Q: What does r²SCAN give for La2NiGeN (P2_1/m, #11)?
A: The lanthanum 5d density of states at the Fermi energy per eV per lanthanum atom is 0.27, the lanthanum 4f density of states at the Fermi energy per eV per lanthanum atom is 0.058, the nickel 3d density of states at the Fermi energy per eV per nickel atom is 0.73, the germanium 4s density of states at the Fermi energy per eV per germanium atom is 0.014, the germanium 4p density of states at the Fermi energy per eV per germanium atom is 0.57 and the nitrogen 2p density of states at the Fermi energy per eV per nitrogen atom is 0.17.

Task: estimate the r²SCAN result for YRh4CuSn2 intermetallic (R-3m, #166).
Answer: shear modulus μ 45.2 GPa, tensile modulus 123 GPa, Poisson ratio (ν) 0.36, calculated density 10.2 g/cm³, bulk modulus 142 GPa and AU 1.6

Q: What does r2SCAN+rVV10 with HSE06 band edges give for Pnma LaInO3(110) on P63/mmc MoSe2(0001)?
A: The valence band offset of the film with respect to the substrate is -0.83 eV and the conduction band offset of the film with respect to the substrate is 2.12 eV.

Task: estimate the r²SCAN result for DyCuOSe (P4/nmm, #129).
Answer: conduction-band effective mass parallel to the ab plane 0.24 m_0 and me* along c 0.39 m_0

Task: estimate the r2SCAN+rVV10 result for Fm-3m KCl(110) on R-3m KDyS2(10-14).
Answer: ideal work of separation (W_sep) 0.353 J/m2, shortest distance across the interface 2.90 angstrom and interfacial dipole -0.391 eV

Q: What does r2SCAN+rVV10 give for Lu2CCl2 (R-3m, #166)?
A: The layer thickness z_max − z_min from atomic coordinates is 6.03 angstrom, the monolayer strain on release from the crystal is 0.0 %, the bulk layer spacing d is 9.03 angstrom and the shortest interlayer contact distance d_min is 3.65 angstrom.

Q: What does r²SCAN give for Ti2AuGa3 (Imm2)?
A: The ε1 at 633 nm is 6.0 and the optical dielectric constant (imaginary part, 633 nm) is 19.

Q: What does r²SCAN give for scandium nickel silicide (Sc3NiSi3) (C2/m, #12)?
A: The bulk modulus is 119 GPa.